Calculated properties

Crystal & Space group & Theory & Result \\
\hline
Pd7CuAu & Cm & r2SCAN meta-GGA & unit cell volume 267.5 Å³; number of formula units Z 2 \\
V$_2$Fe$_2$PtNi$_3$ & I4mm & r2SCAN meta-GGA & unit cell volume 193.1 Å³; number of atoms in the cell 16; volume per atom 12.07 Å³ \\
La$_3$Cu$_2$Cd$_4$ & C2/m & GGA-PBEsol & unit cell volume (18 atoms) 423.2 Å³; volume per atom 23.51 Å³ \\
YSc$_2$In$_2$N$_5$ & Imm2 & GGA-PBE & unit cell volume 258.2 Å³; number of formula units Z 2; volume per atom 12.91 Å³ \\
Ba$_2$ZrSnO$_6$ & Fm$\bar{3}$m & GGA-PBE & unit cell volume (40 atoms) 600.7 Å³; volume per atom 15.02 Å³ \\
CSi$_3$ & R3 & GGA-PBE & unit cell volume (hexagonal axes, Z = 9) 536.0 Å³; volume per atom 14.89 Å³ \\
Ag$_3$Cu & P4/nmm & r2SCAN meta-GGA & unit cell volume (Z = 2) 126.5 Å³; volume per atom 15.81 Å³ \\
LaSH & P4/nmm & r2SCAN meta-GGA & unit cell volume (Z = 2) 109.5 Å³ \\
In$_2$AlGaTe$_6$ & P1 & GGA-PBEsol & unit cell volume 329.2 Å³; number of formula units Z 1 \\
body-centered cubic ruthenium & - & GGA-PBE & unit cell volume 28.44 Å³; number of atoms in the cell 2 \\
Mg$_2$CdSc$_6$In$_3$ & C2/m & r2SCAN meta-GGA & unit cell volume 535.7 Å³; number of formula units Z 2 \\
Ti$_6$RhGa$_5$ & P4/mmm & r2SCAN meta-GGA & unit cell volume (Z = 1) 185.0 Å³ \\
Y$_4$CrGa$_{12}$ & Im$\bar{3}$m & GGA-PBE & unit cell volume (34 atoms) 644.6 Å³ \\
Na3Fe4O8 & P-4 & r2SCAN meta-GGA & unit cell volume 202.5 Å³; number of formula units Z 1 \\
Lu$_3$Os & Pnma & r2SCAN meta-GGA & unit cell volume 389.4 Å³; number of atoms in the cell 16; volume per atom 24.34 Å³ \\
Zn3SSeTe & P3m1 & revPBE+D3 & unit cell volume 139.1 Å³; number of atoms in the cell 6 \\
Ce$_2$Mn$_2$SiGe & P4mm & GGA-PBEsol & unit cell volume (6 atoms) 109.5 Å³; volume per atom 18.24 Å³ \\
LaZn$_3$Si & I4mm & r2SCAN meta-GGA & unit cell volume (10 atoms) 187.4 Å³ \\
Co$_2$PAs$_2$Cl & P2$_1$ & GGA-PBEsol & unit cell volume (12 atoms) 172.4 Å³; volume per atom 14.36 Å³ \\
MgBeTe$_2$ & I$\bar{4}$2d & r2SCAN meta-GGA & unit cell volume 444.0 Å³; number of formula units Z 4 \\
monoclinic Li2ZrO3 & C2/c & SevenNet-l3i5 (machine-learned potential) & unit cell volume (Z = 4) 252.1 Å³ \\
A15 Ta$_3$Au & - & r2SCAN meta-GGA & unit cell volume 141.4 Å³; number of atoms in the cell 8 \\
GeSi9 & I-4 & GFN1-xTB (tight binding) & unit cell volume (20 atoms) 444.5 Å³ \\
ZrRhP & Pnma & HSEsol & unit cell volume 177.3 Å³; number of atoms in the cell 12 \\